Calculated properties

When La$_3$GeSe$_2$ (C2/m) is calculated with BEEF-vdW, the volume of the unit cell (Z = 2) is 358.0 Å³. When InSnBi (P-43m) is calculated with PET-OMat-S (machine-learned potential), the volume of the unit cell is 397.6 Å³ and the number of atoms in the cell is 12. We ran r²SCAN+rVV10 on AgHgSCl (Pmma) and found that its unit cell volume is 196.2 Å³, its number of atoms in the cell is 8 and its volume per atom is 24.53 Å³. When antifluorite lithium oxide is calculated with r2SCAN meta-GGA, the volume of the unit cell (Z = 4) is 95.17 Å³. When YRhGa$_5$ (P4/mmm) is calculated with r2SCAN meta-GGA, the unit cell volume (Z = 1) is 125.6 Å³. When wolframite-type scandium niobate is calculated with PET-OMAD-S (machine-learned potential), the cell volume (Z = 2) is 138.1 Å³. We ran DFT (PBE) on LiCuCl$_2$ (R-3m) and found that its unit cell volume (hexagonal axes) is 205.6 Å³, its number of formula units Z is 3 and its volume per atom is 17.13 Å³. When alpha-zirconium monosilicide (Pnma) is calculated with PET-OMATPES (a learned potential that was trained on r²SCAN), at its own relaxed structure and not DFT's, the cell volume V is 141.3 Å³, the number of formula units Z is 4 and the volume per atom is 17.66 Å³. We ran r²SCAN+rVV10 on CaPb$_2$SnCl$_8$ (P2/m) and found that its unit cell volume is 361.8 Å³ and its number of atoms in the cell is 12. When Tm$_3$Fe$_4$Ge$_4$ (Immm) is calculated with DFT (PBE), the cell volume V (22 atoms) is 370.7 Å³. We ran r2SCAN meta-GGA on CeNi (Cmcm) and found that its unit-cell volume (Z = 4) is 160.4 Å³. We ran HSE06 hybrid DFT on Rh$_2$CoSb (I4/mmm) and found that its conventional cell volume (8 atoms) is 117.3 Å³ and its volume per atom is 14.66 Å³. We ran r2SCAN meta-GGA on NaPbTaO$_5$ (C2/c) and found that its unit cell volume is 468.5 Å³ and its number of formula units Z is 4. When GeTa$_2$O$_7$ (P2/c) is calculated with r²SCAN+rVV10, the conventional cell volume is 246.8 Å³ and the number of atoms in the cell is 20. When Sc3GaS6 (R3) is calculated with r2SCAN meta-GGA, the unit-cell volume (hexagonal axes, 30 atoms) is 613.8 Å³. We ran r2SCAN meta-GGA on Ni$_2$Pt$_8$Au (C2/m) and found that its cell volume (Z = 2) is 326.0 Å³ and its volume per atom is 14.82 Å³. We ran PET-OMat-S (machine-learned potential) on Ge$_2$SSe$_3$ (C2) and found that its unit cell volume is 693.5 Å³, its number of formula units Z is 4 and its volume per atom is 28.90 Å³. We ran r2SCAN meta-GGA on Ca$_2$CdN$_2$ (I4/mmm) and found that its unit cell volume is 172.3 Å³ and its number of atoms in the cell is 10. We ran DFT (PBEsol) on Ta$_4$RhIn (I422) and found that its cell volume V is 213.3 Å³, its number of formula units Z is 2 and its volume per atom is 17.78 Å³. When ScTiP (P4/nmm) is calculated with MACE-MPA-0 (machine-learned potential), the unit cell volume (6 atoms) is 98.64 Å³. We ran PET-OMat-S (machine-learned potential) on Li$_2$TaPO$_6$ (R-3) and found that its conventional cell volume (hexagonal axes) is 273.5 Å³ and its number of formula units Z is 3. When lead hexachloroplatinate (R-3) is calculated with r²SCAN+rVV10, the unit cell volume (hexagonal axes, 24 atoms) is 603.6 Å³. We ran r²SCAN+rVV10 on BeNiF$_6$ (P1) and found that its conventional cell volume (Z = 1) is 81.04 Å³. We ran HSE06 hybrid DFT on Ca$_3$GeO (Imma) and found that its volume of the unit cell is 420.3 Å³ and its number of formula units Z is 4. We ran r2SCAN meta-GGA on YFe4P2 (P42/mnm) and found that its unit cell volume is 194.3 Å³ and its number of atoms in the cell is 14. We ran DFT (PBEsol) on MgCdZnS$_3$ (P3m1) and found that its unit cell volume is 105.9 Å³ and its number of formula units Z is 1. When ordered W$_{0.5}$Mo$_{0.5}$N (P3m1) is calculated with r2SCAN meta-GGA, the unit cell volume (4 atoms) is 46.87 Å³. When Cd$_4$Mg$_3$ZnS$_2$Te$_6$ (Cm) is calculated with r2SCAN meta-GGA, the unit cell volume is 991.9 Å³ and the number of formula units Z is 2. When SrZnB$_2$O$_5$ (C2) is calculated with r²SCAN+D4, the cell volume (Z = 2) is 210.1 Å³. When NaSb2NbO6 (P4mm) is calculated with DFT-LDA, the unit cell volume (10 atoms) is 139.8 Å³. We ran PET-OMAD-S (machine-learned potential) on CsCl-type cesium auride and found that its volume of the unit cell (Z = 1) is 71.92 Å³ and its volume per atom is 35.96 Å³. When Pb$_2$CdO$_2$F$_2$ (C2/m) is calculated with r²SCAN+rVV10, the volume of the unit cell is 243.6 Å³, the number of formula units Z is 2 and the volume per atom is 17.40 Å³.